Ga4NAs2Sb (space group I-42m)
functional: PET-OMat-S+D3(BJ) (machine-learned potential)
volume of the unit cell (Z = 2): 327.6 Å³

SiH3I (space group Cmc21)
functional: r2SCAN+D4
volume of the conventional unit cell (20 atoms): 405.4 Å³

YMnScGaO6 (space group No. 157)
functional: r2SCAN
unit cell volume (30 atoms): 347.1 Å³
volume per atom: 11.57 Å³

LiIn5 (space group No. 123)
functional: PET-OMat-S (machine-learned potential)
unit-cell volume (Z = 1): 149.7 Å³